compound; space group; case; functional; remark; result
glassy Si0.57Ba0.27B0.16OxNy (N/(N+O) = 0.55); -; -; r2SCAN meta-GGA; a learned potential made the glass; εs 9.334
Mg5Pd6Si; Cmmm; -; r2SCAN meta-GGA; -; "C44 63.3 GPa; C55 55.8 GPa; C66 12.2 GPa"
Sr2CuO2F; R-3m; -; r2SCAN meta-GGA; -; "number of 3d electrons per copper atom in filled states 9.5; DOS-weighted average of E − E_VBM over occupied Cu 3d states -1.15 eV; number of 2p electrons per oxygen atom in filled states 5.3; DOS-weighted average of E − E_VBM over occupied O 2p states -2.68 eV; number of 2p electrons per fluorine atom in filled states 5.8; DOS-weighted average of E − E_VBM over occupied F 2p states -5.19 eV"
CaYIr2Ga; C2; -; optPBE-vdW; -; density of electronic states g(E) within roughly 0.4 eV on either side of the Fermi level 0.508 states/eV per atom
Ni2ZnSi; Fm-3m; -; r2SCAN meta-GGA; -; "intensity reflection coefficient at 450 nm 43 %; intensity reflection coefficient at 550 nm 30 %; intensity reflection coefficient at 633 nm 39 %; intensity reflection coefficient at 650 nm 41 %"
Ba2LaGaSe5; Cmc21; -; r2SCAN + SOC; -; "valence-band spin splitting Δv 0.00 meV; valence-band spin-splitting coefficient α 0.10 eV Å; conduction-band spin splitting 0.00 meV; spin-splitting coefficient αCB 0.08 eV Å"
Ca2NiPd3Ga4; P-4m2; -; r2SCAN meta-GGA; -; "partial DOS of Ca 3d states at EF per eV and Ca atom 0.45; partial DOS of Ni 3d states at EF per eV and Ni atom 0.75; partial DOS of Pd 4d states at EF per eV and Pd atom 0.29; partial DOS of Ga 4s states at EF per eV and Ga atom 0.069; partial DOS of Ga 4p states at EF per eV and Ga atom 0.62"
KPbB5O9; P21/c; -; r2SCAN shifted to the HSE06 gap + SOC; -; "nb(589 nm) 1.69; refractive index at 29° from [001] at a wavelength of 589 nm 1.70; n(589 nm) at 33° from the a axis 1.73"
Ba2HoCu3O6; P4/mmm; -; r2SCAN meta-GGA; 4f levels left out; "energy above the convex hull 0.0 meV per atom; ρ_calc 6.89 g/cc; μ_net without 4f moments 0.00 μB per formula unit"
ZnF2(110) on top of AgAlTe2(101); -; -; r2SCAN+rVV10 with HSE06 band edges; -; "barrier height for holes going from ZnF2 to AgAlTe2 -5.06 eV; barrier height for electrons going from AgAlTe2 to ZnF2 -0.866 eV"
RbKCaH4; I4mm; [001], [100] shear strain component = +5.4%; DFT (PBEsol); -; "lowest Γ-point phonon frequency excluding acoustic modes (imaginary reported as negative) 64.50 cm⁻¹; ε∞ (isotropic average) 3.075; n∞ (orientational average) 1.754"
LaAuGe; P-6m2; (11-20) surface, 11.0 Å film; r2SCAN meta-GGA; -; workfunction 3.74 eV
MgCr7(SO4)12; P1; -; r2SCAN+U; -; "dNN(S–O) 1.44 angstrom; dNN(Cr–O) 1.92 angstrom; dNN(Mg–O) 2.03 angstrom"
sinoite (disilicon dinitride oxide); -; -; HSE06 hybrid DFT; -; theoretical min. direct gap 6.61 eV
CsMnIn2Br5; I4/mcm; -; r2SCAN+U+rVV10; -; "antiferromagnetic-to-paramagnetic transition temperature 4.0 K; mean-field transition temperature TMF 5.6 K; TCW -5.6 K; spin-wave bandwidth 0.57 meV; highest magnon speed 0.39 km/s; slowest spin-wave velocity vsw 0.31 km/s"
Y3AgZn2; P4/mmm; -; r2SCAN meta-GGA; -; theoretical bandgap 0.00 eV
LiCrZrS4; Imma; -; r2SCAN meta-GGA; -; net magnetization 0.00 μB/atom
monolayer MoSSe stacked on monolayer HfSSe; -; -; r2SCAN+rVV10 with HSE06 band edges; this method failed a lab check: barrier for holes; barrier height for holes going from HfSSe to MoSSe -0.585 eV
RaGeF6; F-43m; (110) facet; r2SCAN meta-GGA; -; surface energy per unit area 0.23 J/m²
Ca2ZrRuO6; P21/c; -; r2SCAN meta-GGA; -; "ratio of bulk to shear moduli (K/G) 2.30; P-wave velocity VP 7.42 km/s; shear wave velocity 3.89 km/s; average speed of sound 4.36 km/s; Debye characteristic temperature 564 K; minimum lattice thermal conductivity 1.6 W/m-K"
RaUSi2O8; Cmcm; -; r2SCAN meta-GGA; -; V/N 15.2 A^3/atom
Y2Pd3Si2; C2/m; -; r2SCAN meta-GGA; -; "ωp 3.54 eV; root-mean-square Fermi velocity 4.22 ×10⁵ m/s; λ × ρ0 17.7 ×10⁻¹⁶ Ω m²; ωp,min 2.18 eV; ωp,max 4.77 eV; product of resistivity and electron mean free path along the most favourable axis 10.2 ×10⁻¹⁶ Ω m²"
B3AlAsSb3; P3m1; -; HSE12s; -; theoretical bandgap 0.00 eV
NaLiCdSiS2Se2; P1; -; PET-MAD-S 1.6 (machine-learned potential); -; lowest Γ-point phonon frequency excluding acoustic modes (imaginary reported as negative) 56.81 cm⁻¹
Na2MgAs2; P4/mbm; -; r2SCAN+rVV10; -; V/N 22.2 A^3/atom
NaBiZr2O6; R3; Sn substituting for Bi, 1 in 4; DFT (PBEsol); -; "total spin moment per cell 1 μB; maximum local spin moment 0.209 μB"
PtCo3Ni; R3m; +0.75% [010] uniaxial strain; HSE06 hybrid DFT; -; "density of electronic states g(E) within roughly 0.2 eV on either side of the Fermi level 0.300 states/eV per atom; spin polarisation near the Fermi level -15.25 %; maximum local spin moment 2.244 μB; ΔE vs. the undeformed cell -1.573 meV per atom; axial stress under uniaxial loading (tensile positive) -0.576 GPa"
CrRu3; Pmm2; -; r2SCAN meta-GGA; -; ρλ along the worst axis 11.9 ×10⁻¹⁶ Ω m²
NpSi; P21/m; -; PBEsol+SOC; -; net magnetization 0.00 μB/atom
Y6Bi2O7; P-4m2; -; r2SCAN+rVV10; -; "ρ_calc 6.40 g/cc; E_coh 6.61 eV/atom; total DOS at the Fermi energy 0.08 per eV per atom"
CsKMoBr6; P312; -; r2SCAN+U+rVV10; -; "antiferromagnetic-to-paramagnetic transition temperature 1.9 K; mean-field transition temperature TMF 2.8 K; TCW -0.66 K; spin-wave bandwidth 0.85 meV; highest magnon speed 0.46 km/s; slowest spin-wave velocity vsw 0.29 km/s"
Li5Ca9(BO3)7F2; P1; -; r2SCAN meta-GGA; -; "slope of Eg versus pressure 61.1 meV/GPa; theoretical band-gap deformation potential dE_g/d ln V -5.36 eV; theoretical slope of the minimum direct gap vs. ln(V/V0) -5.36 eV; bulk modulus 87.7 GPa"